Simulation summary

tetragonal TiV4Si3 (I4/mcm); DFT-r2SCAN; states at the Fermi level per eV per atom of its element (Ti 3d): 1.01; states at the Fermi level per eV per atom of its element (V 3d): 0.90; states at the Fermi level per eV per atom of its element (Si 3p): 0.11
Eu3Pd2P4 (C2/m); DFT-r2SCAN; states at the Fermi level per eV per atom of its element (Eu 5d): 0.18; states at the Fermi level per eV per atom of its element (Eu 4f): 1.55; states at the Fermi level per eV per atom of its element (Pd 4d): 0.17; states at the Fermi level per eV per atom of its element (P 3p): 0.20
tetragonal Ti2Co2RhIrSi2 (P-4m2); DFT-r2SCAN; states at the Fermi level per eV per atom of its element (Ti 3d): 0.061; states at the Fermi level per eV per atom of its element (Co 3d): 0.016; states at the Fermi level per eV per atom of its element (Rh 4d): 0.037; states at the Fermi level per eV per atom of its element (Ir 5d): 0.021; states at the Fermi level per eV per atom of its element (Si 3p): 0.012
tetragonal Mn7Pd9 (I4/mmm); DFT-r2SCAN; states at the Fermi level per eV per atom of its element (Mn 3d): 0.15; states at the Fermi level per eV per atom of its element (Pd 4d): 0.10
orthorhombic Ti3MoPd2 (Cmmm); DFT-r2SCAN; states at the Fermi level per eV per atom of its element (Ti 3d): 1.19; states at the Fermi level per eV per atom of its element (Mo 4d): 0.29; states at the Fermi level per eV per atom of its element (Pd 4d): 0.35
hexagonal CrIr3 (P63/mmc); DFT-r2SCAN; states at the Fermi level per eV per atom of its element (Cr 3d): 0.78; states at the Fermi level per eV per atom of its element (Ir 5d): 0.55
CaPtAl5 (P4/mmm); DFT-r2SCAN; states at the Fermi level per eV per atom of its element (Ca 3d): 0.29; states at the Fermi level per eV per atom of its element (Pt 5d): 0.14; states at the Fermi level per eV per atom of its element (Al 3p): 0.20
orthorhombic LaPd2Zn5 (Immm); DFT-r2SCAN; states at the Fermi level per eV per atom of its element (La 5d): 0.93; states at the Fermi level per eV per atom of its element (La 4f): 0.11; states at the Fermi level per eV per atom of its element (Pd 4d): 0.15; states at the Fermi level per eV per atom of its element (Zn 3d): 0.007